DFT results

crystal; symmetry; functional; result; expt.
orthorhombic Y2ScNi; Pnma; r2SCAN meta-GGA; "shear modulus G 21 GPa; Young's modulus (Y) 55 GPa"; -
NaCl-type magnesium selenide; -; r2SCAN meta-GGA; "mass density 4.20 g cm⁻³; energy relative to competing phases 14 meV atom⁻¹; cohesive energy (E_coh) 3.58 eV/atom"; "density 4.2 g/cm³ (rock salt); MgSe (phase not stated): cohesive energy 662 kJ/mol (heats of formation)"